DFT results

With r2SCAN + spin-orbit coupling, we obtain for electrons as charge carriers in V2CaO6 (C2/m) (remark: The electrons are so heavy that they may hop rather than move in bands, which the calculation assumes) a maximum power factor per unit relaxation time (PF/τ) at 300 K of 18 ×10¹⁰ W/(m K² s), a maximum power factor per unit relaxation time (PF/τ) at 600 K of 24 ×10¹⁰ W/(m K² s) and a maximum power factor per unit relaxation time (PF/τ) at 900 K of 23 ×10¹⁰ W/(m K² s).

With r2SCAN + spin-orbit coupling, we obtain for hole transport in baddeleyite-type TiO2 a maximum power factor per unit relaxation time (PF/τ) at 300 K of 21 ×10¹⁰ W/(m K² s), a maximum power factor per unit relaxation time (PF/τ) at 600 K of 45 ×10¹⁰ W/(m K² s) and a maximum power factor per unit relaxation time (PF/τ) at 900 K of 62 ×10¹⁰ W/(m K² s).

With HSE06 + spin-orbit coupling, we obtain for electrons in cubic SrHfO3 (Pm-3m) a largest ratio of power factor to scattering time at 300 K with a thermopower of at least 100 μV/K in magnitude of 7.0 ×10¹⁰ W/(m K² s) and a largest ratio of power factor to scattering time at 600 K with a thermopower of at least 100 μV/K in magnitude of 26 ×10¹⁰ W/(m K² s).

Calculations on electrons in Rb2SrP2O7 (C2/c) with r2SCAN + spin-orbit coupling yield a maximum power factor per unit relaxation time (PF/τ) at 300 K of 3.0 ×10¹⁰ W/(m K² s), a maximum power factor per unit relaxation time (PF/τ) at 600 K of 8.4 ×10¹⁰ W/(m K² s) and a maximum power factor per unit relaxation time (PF/τ) at 900 K of 14 ×10¹⁰ W/(m K² s).

With HSE06 + spin-orbit coupling, we obtain for hole transport in Nb6Mg3O11 (P-3m1) a maximum power factor per unit relaxation time (PF/τ) at 300 K of 10 ×10¹⁰ W/(m K² s), a maximum power factor per unit relaxation time (PF/τ) at 600 K of 25 ×10¹⁰ W/(m K² s) and a maximum power factor per unit relaxation time (PF/τ) at 900 K of 35 ×10¹⁰ W/(m K² s).

With r2SCAN + spin-orbit coupling, we obtain for hole transport in cubic perovskite SrGeO3 (remark: The undoped crystal's own electrons and holes change the coefficient by 10 μV/K or more up to 10¹⁹ per cm³ at 900 K, and the second set's often at heavier doping and lower temperature too. Those values hang on the gap, and on giving electrons and holes the same relaxation time. r2SCAN usually makes a gap too narrow. HSE06 gives these bands a gap of 2.01 eV) a maximum power factor per unit relaxation time (PF/τ) at 300 K of 30 ×10¹⁰ W/(m K² s), a maximum power factor per unit relaxation time (PF/τ) at 600 K of 64 ×10¹⁰ W/(m K² s) and a maximum power factor per unit relaxation time (PF/τ) at 900 K of 87 ×10¹⁰ W/(m K² s).

Calculations on hole transport in CuLaBaTeS2 (Cmcm) with HSE06 + spin-orbit coupling yield a maximum power factor per unit relaxation time (PF/τ) at 300 K of 8.2 ×10¹⁰ W/(m K² s), a maximum power factor per unit relaxation time (PF/τ) at 600 K of 16 ×10¹⁰ W/(m K² s) and a maximum power factor per unit relaxation time (PF/τ) at 900 K of 23 ×10¹⁰ W/(m K² s).

With r2SCAN + spin-orbit coupling, we obtain for electrons as charge carriers in SrB2H8 (Pbcn) a maximum power factor per unit relaxation time (PF/τ) at 300 K of 10 ×10¹⁰ W/(m K² s), a maximum power factor per unit relaxation time (PF/τ) at 600 K of 24 ×10¹⁰ W/(m K² s) and a maximum power factor per unit relaxation time (PF/τ) at 900 K of 31 ×10¹⁰ W/(m K² s).

With HSE06 + spin-orbit coupling, we obtain for holes in In2S (P31m) a maximum power factor per unit relaxation time (PF/τ) at 300 K of 14 ×10¹⁰ W/(m K² s), a maximum power factor per unit relaxation time (PF/τ) at 600 K of 34 ×10¹⁰ W/(m K² s) and a maximum power factor per unit relaxation time (PF/τ) at 900 K of 55 ×10¹⁰ W/(m K² s).

Calculations on electrons as charge carriers in Ba3Si2P4 (C2/c) with r2SCAN + spin-orbit coupling (remark: The undoped crystal's own electrons and holes change the coefficient by 10 μV/K or more up to 10¹⁸ per cm³ at 900 K, and the second set's often at heavier doping and lower temperature too. Those values hang on the gap, and on giving electrons and holes the same relaxation time. r2SCAN usually makes a gap too narrow. HSE06 gives these bands a gap of 1.24 eV) yield a largest ratio of power factor to scattering time at 300 K with a thermopower of at least 100 μV/K in magnitude of 4.4 ×10¹⁰ W/(m K² s).

With HSE06 + spin-orbit coupling, we obtain for holes in C12H24CaCl2N6O7 (C2) a maximum power factor per unit relaxation time (PF/τ) at 300 K of 12 ×10¹⁰ W/(m K² s), a maximum power factor per unit relaxation time (PF/τ) at 600 K of 14 ×10¹⁰ W/(m K² s) and a maximum power factor per unit relaxation time (PF/τ) at 900 K of 15 ×10¹⁰ W/(m K² s).

With HSE06 + spin-orbit coupling, we obtain for hole transport in Rh2CaO4 (Fd-3m) a maximum power factor per unit relaxation time (PF/τ) at 300 K of 16 ×10¹⁰ W/(m K² s), a maximum power factor per unit relaxation time (PF/τ) at 600 K of 20 ×10¹⁰ W/(m K² s) and a maximum power factor per unit relaxation time (PF/τ) at 900 K of 23 ×10¹⁰ W/(m K² s).

Calculations on hole transport in Ba5Sb3F (I4/mcm) with r2SCAN + spin-orbit coupling (remark: The undoped crystal's own electrons and holes change the coefficient by 10 μV/K or more up to 10¹⁸ per cm³ at 900 K, and the second set's often at heavier doping and lower temperature too. Those values hang on the gap, and on giving electrons and holes the same relaxation time. r2SCAN usually makes a gap too narrow. HSE06 gives these bands a gap of 0.95 eV) yield a maximum power factor per unit relaxation time (PF/τ) at 300 K of 3.4 ×10¹⁰ W/(m K² s), a maximum power factor per unit relaxation time (PF/τ) at 600 K of 9.2 ×10¹⁰ W/(m K² s) and a maximum power factor per unit relaxation time (PF/τ) at 900 K of 13 ×10¹⁰ W/(m K² s).

With r2SCAN + spin-orbit coupling, we obtain for electrons in BaAg2SnSeS3 (P1) (remark: The undoped crystal's own electrons and holes change the coefficient by 10 μV/K or more up to 10¹⁸ per cm³ at 900 K, and the second set's often at heavier doping and lower temperature too. Those values hang on the gap, and on giving electrons and holes the same relaxation time. r2SCAN usually makes a gap too narrow. HSE06 gives these bands a gap of 1.21 eV) a maximum power factor per unit relaxation time (PF/τ) at 300 K of 2.3 ×10¹⁰ W/(m K² s), a maximum power factor per unit relaxation time (PF/τ) at 600 K of 7.1 ×10¹⁰ W/(m K² s) and a maximum power factor per unit relaxation time (PF/τ) at 900 K of 11 ×10¹⁰ W/(m K² s).

Calculations on hole transport in hexagonal elpasolite AlNaCs2F6 with r2SCAN + spin-orbit coupling (remark: The holes are so heavy that they may hop rather than move in bands, which the calculation assumes) yield a maximum power factor per unit relaxation time (PF/τ) at 300 K of 1.7 ×10¹⁰ W/(m K² s), a maximum power factor per unit relaxation time (PF/τ) at 600 K of 2.6 ×10¹⁰ W/(m K² s) and a maximum power factor per unit relaxation time (PF/τ) at 900 K of 3.1 ×10¹⁰ W/(m K² s).

With HSE06 + spin-orbit coupling, we obtain for electrons in Ga2TiO5 (Cmcm) a maximum power factor per unit relaxation time (PF/τ) at 300 K of 5.2 ×10¹⁰ W/(m K² s), a maximum power factor per unit relaxation time (PF/τ) at 600 K of 17 ×10¹⁰ W/(m K² s) and a maximum power factor per unit relaxation time (PF/τ) at 900 K of 28 ×10¹⁰ W/(m K² s).

With HSE06 + spin-orbit coupling, we obtain for holes in Ba2SiTe4 (P21/m) a maximum power factor per unit relaxation time (PF/τ) at 300 K of 4.8 ×10¹⁰ W/(m K² s), a maximum power factor per unit relaxation time (PF/τ) at 600 K of 13 ×10¹⁰ W/(m K² s) and a maximum power factor per unit relaxation time (PF/τ) at 900 K of 20 ×10¹⁰ W/(m K² s).

Calculations on hole transport in Au2CaF12 (C2) with r2SCAN + spin-orbit coupling (remark: The holes are so heavy that they may hop rather than move in bands, which the calculation assumes) yield a maximum power factor per unit relaxation time (PF/τ) at 300 K of 4.9 ×10¹⁰ W/(m K² s), a maximum power factor per unit relaxation time (PF/τ) at 600 K of 3.8 ×10¹⁰ W/(m K² s) and a maximum power factor per unit relaxation time (PF/τ) at 900 K of 3.0 ×10¹⁰ W/(m K² s).

With r2SCAN + spin-orbit coupling, we obtain for hole transport in La4N2S3 (C2/m) a largest ratio of power factor to scattering time at 300 K with a thermopower of at least 100 μV/K in magnitude of 9.3 ×10¹⁰ W/(m K² s).

With r2SCAN + spin-orbit coupling, we obtain for electrons as charge carriers in ZnCaSrSbAs (Cmc21) (remark: The undoped crystal's own electrons and holes change the coefficient by 10 μV/K or more up to 10¹⁸ per cm³ at 900 K, and the second set's often at heavier doping and lower temperature too. Those values hang on the gap, and on giving electrons and holes the same relaxation time. r2SCAN usually makes a gap too narrow. HSE06 gives these bands a gap of 0.83 eV) a maximum power factor per unit relaxation time (PF/τ) at 300 K of 4.1 ×10¹⁰ W/(m K² s), a maximum power factor per unit relaxation time (PF/τ) at 600 K of 12 ×10¹⁰ W/(m K² s) and a maximum power factor per unit relaxation time (PF/τ) at 900 K of 24 ×10¹⁰ W/(m K² s).

Calculations on electrons in Sr2ZnWO6 (I4/m) with r2SCAN + spin-orbit coupling yield a maximum power factor per unit relaxation time (PF/τ) at 300 K of 17 ×10¹⁰ W/(m K² s), a maximum power factor per unit relaxation time (PF/τ) at 600 K of 27 ×10¹⁰ W/(m K² s) and a maximum power factor per unit relaxation time (PF/τ) at 900 K of 27 ×10¹⁰ W/(m K² s).

Calculations on holes in wurtzite CuI (P63mc) with HSE06 + spin-orbit coupling yield a maximum power factor per unit relaxation time (PF/τ) at 300 K of 5.8 ×10¹⁰ W/(m K² s), a maximum power factor per unit relaxation time (PF/τ) at 600 K of 17 ×10¹⁰ W/(m K² s) and a maximum power factor per unit relaxation time (PF/τ) at 900 K of 30 ×10¹⁰ W/(m K² s).

Calculations on hole transport in SnMgAg2Te4 (I-42m) with HSE06 + spin-orbit coupling yield a maximum power factor per unit relaxation time (PF/τ) at 300 K of 5.5 ×10¹⁰ W/(m K² s), a maximum power factor per unit relaxation time (PF/τ) at 600 K of 20 ×10¹⁰ W/(m K² s) and a maximum power factor per unit relaxation time (PF/τ) at 900 K of 40 ×10¹⁰ W/(m K² s).

With r2SCAN + spin-orbit coupling, we obtain for hole transport in NbGaO4 (Pnc2) a maximum power factor per unit relaxation time (PF/τ) at 300 K of 15 ×10¹⁰ W/(m K² s), a maximum power factor per unit relaxation time (PF/τ) at 600 K of 26 ×10¹⁰ W/(m K² s) and a maximum power factor per unit relaxation time (PF/τ) at 900 K of 35 ×10¹⁰ W/(m K² s).

With r2SCAN + spin-orbit coupling, we obtain for hole transport in PbC12N4H10Cl2 (P-1) a maximum power factor per unit relaxation time (PF/τ) at 300 K of 8.8 ×10¹⁰ W/(m K² s), a maximum power factor per unit relaxation time (PF/τ) at 600 K of 8.5 ×10¹⁰ W/(m K² s) and a maximum power factor per unit relaxation time (PF/τ) at 900 K of 7.4 ×10¹⁰ W/(m K² s).

Calculations on electrons in ThNI (P4/nmm) with r2SCAN + spin-orbit coupling yield a largest ratio of power factor to scattering time at 900 K with a thermopower of at least 100 μV/K in magnitude of 18 ×10¹⁰ W/(m K² s).

With r2SCAN + spin-orbit coupling, we obtain for holes in CuSi2P3 (Cc) (remark: The undoped crystal's own electrons and holes change the coefficient by 10 μV/K or more up to 10¹⁸ per cm³ at 600 K and up to 10¹⁹ at 900 K, and the second set's often at heavier doping and lower temperature too. Those values, of which some even have their sign reversed, hang on the gap, and on giving electrons and holes the same relaxation time. r2SCAN usually makes a gap too narrow. HSE06 gives these bands a gap of 0.98 eV) a maximum power factor per unit relaxation time (PF/τ) at 300 K of 14 ×10¹⁰ W/(m K² s), a maximum power factor per unit relaxation time (PF/τ) at 600 K of 29 ×10¹⁰ W/(m K² s) and a maximum power factor per unit relaxation time (PF/τ) at 900 K of 42 ×10¹⁰ W/(m K² s).

Calculations on hole transport in CaB2C2 (I4/mcm) with r2SCAN + spin-orbit coupling (remark: The undoped crystal's own electrons and holes change the coefficient by 10 μV/K or more up to 10¹⁸ per cm³ at 600 K and up to 10¹⁹ at 900 K, and the second set's often at heavier doping and lower temperature too. Those values hang on the gap, and on giving electrons and holes the same relaxation time. r2SCAN usually makes a gap too narrow. HSE06 gives these bands a gap of 0.98 eV) yield a largest ratio of power factor to scattering time at 300 K with a thermopower of at least 100 μV/K in magnitude of 20 ×10¹⁰ W/(m K² s).

With r2SCAN + spin-orbit coupling, we obtain for electrons as charge carriers in ZrCs2Cl6 (Fm-3m) a maximum power factor per unit relaxation time (PF/τ) at 300 K of 20 ×10¹⁰ W/(m K² s), a maximum power factor per unit relaxation time (PF/τ) at 600 K of 23 ×10¹⁰ W/(m K² s) and a maximum power factor per unit relaxation time (PF/τ) at 900 K of 22 ×10¹⁰ W/(m K² s).

Calculations on hole transport in InCuGeSe4 (I-4) with r2SCAN + spin-orbit coupling (remark: The undoped crystal's own electrons and holes change the coefficient by 10 μV/K or more up to 10¹⁸ per cm³ at 900 K, and the second set's often at heavier doping and lower temperature too. Those values hang on the gap, and on giving electrons and holes the same relaxation time. r2SCAN usually makes a gap too narrow. HSE06 gives these bands a gap of 1.64 eV) yield a largest ratio of power factor to scattering time at 300 K with a thermopower of at least 100 μV/K in magnitude of 17 ×10¹⁰ W/(m K² s).

With HSE06 + spin-orbit coupling, we obtain for electrons as charge carriers in Sr3SeO6 (P21/c) a largest ratio of power factor to scattering time at 300 K with a thermopower of at least 100 μV/K in magnitude of 10 ×10¹⁰ W/(m K² s).

With r2SCAN + spin-orbit coupling, we obtain for electrons in Nb3Cr3C (Fd-3m) (remark: The undoped crystal's own electrons and holes change the coefficient by 10 μV/K or more up to 10²¹ per cm³ at 300 K, up to 10²¹ at 600 K and up to 10²¹ at 900 K, and the second set's often at heavier doping and lower temperature too. Those values hang on the overlap, and on giving electrons and holes the same relaxation time. r2SCAN can close a real gap. HSE06 gives these bands no gap) a maximum power factor per unit relaxation time (PF/τ) at 300 K of 5.1 ×10¹⁰ W/(m K² s), a maximum power factor per unit relaxation time (PF/τ) at 600 K of 4.3 ×10¹⁰ W/(m K² s) and a maximum power factor per unit relaxation time (PF/τ) at 900 K of 2.7 ×10¹⁰ W/(m K² s).